DFT results

the (100) MgS4Sc2 surface [No. 227] (top layer a half-occupied layer of Mg, then 2 S) was studied in r2SCAN, where its surface energy γ̄ (mean of top and bottom surfaces) equals 0.59 J/m2 and its average isotropic surface stress (positive = tensile) equals 1.6 N/m. Within r2SCAN, the (001) AuMg5Rh4 surface [No. 123] (top layer Mg, then Rh and, on the other side, top layer Au, then Mg) is found to have a surface energy γ̄ (mean of top and bottom surfaces) of 1.24 J/m2 and an average isotropic surface stress (positive = tensile) of 1.9 N/m. the (11-1) AgSb3Sn2 surface [No. 9] (top layer AgSn, then 2 Sb and, on the other side, top layer Sb, then Sb and AgSn) was studied in r2SCAN+rVV10, where its surface energy γ̄ (mean of top and bottom surfaces) equals 0.54 J/m2 and its average isotropic surface stress (positive = tensile) equals 0.7 N/m. Within r2SCAN+rVV10, the (001) Cd2Hg2MgTe5 surface [No. 119] (top layer a half-occupied layer of Hg, then Te and Hg and, on the other side, top layer a half-occupied layer of Hg, then Te and Cd) is found to have a surface energy γ̄ (mean of top and bottom surfaces) of 0.23 J/m2 and an average isotropic surface stress (positive = tensile) of 0.3 N/m. the (001) Cu2MgS3SeSi surface [No. 8] (top layer a half-occupied layer of Cu, then 2 S and, on the other side, top layer a half-occupied layer of Cu, then SeS) was studied in r2SCAN, where its surface energy γ̄ (mean of top and bottom surfaces) equals 0.41 J/m2 and its average isotropic surface stress (positive = tensile) equals -0.1 N/m. Within r2SCAN, the (101) LaMo6S4Se4 surface [No. 1] (top layer S, then Se and Mo and, on the other side, top layer Se, then S) is found to have a surface energy γ̄ (mean of top and bottom surfaces) of 0.57 J/m2 and an average isotropic surface stress (positive = tensile) of 0.6 N/m. the (10-11) C3Si2Ti5 MAX phase surface (top layer Ti, then C, Si, Ti and Ti and, on the other side, top layer Si, then Ti, Ti, C, C and Ti) was studied in r2SCAN, where its surface energy γ̄ (mean of top and bottom surfaces) equals 2.33 J/m2 and its average isotropic surface stress (positive = tensile) equals 2.0 N/m. Within r2SCAN, the (100) A15 IrNb3 surface (top layer a half-occupied layer of Nb, then Nb2Ir) is found to have a surface energy γ̄ (mean of top and bottom surfaces) of 2.79 J/m2 and an average isotropic surface stress (positive = tensile) of 3.1 N/m. Within r2SCAN, the (110) tetragonal spinel CuMn2O4 surface (top layer Cu, then 2 O and, on the other side, top layer 2 O, then 2 Mn) is found to have a surface energy γ̄ (mean of top and bottom surfaces) of 0.62 J/m2 and an average isotropic surface stress (positive = tensile) of 1.7 N/m. Within r2SCAN, the (001) CaIr2Si2 surface [No. 139] (top layer Ca, then Si and, on the other side, top layer Si, then 2 Ir) is found to have a surface energy γ̄ (mean of top and bottom surfaces) of 1.35 J/m2 and an average isotropic surface stress (positive = tensile) of 0.4 N/m. the (111) CZn3Zr3 surface [No. 227] (top layer Zn3C, then Zn and, on the other side, top layer Zn, then 3 Zr) was studied in r2SCAN, where its surface energy γ̄ (mean of top and bottom surfaces) equals 2.00 J/m2 and its average isotropic surface stress (positive = tensile) equals 0.3 N/m. Within r2SCAN, the (010) surface of Ti3VN4 [Cmmm] (ending in TiVN2 over Ti2N2 and, on the other side, ending in Ti2N2 over TiVN2) is found to have a surface energy γ̄ (mean of top and bottom surfaces) of 1.50 J/m2 and an average isotropic surface stress (positive = tensile) of 4.4 N/m.